Computed values

At the r2SCAN meta-GGA level, Al8ScCa3 (P3m1) shows a real relative permittivity (n² − k²) at 633 nm of -0.79 and an imaginary part of the dielectric function at 633 nm of 20.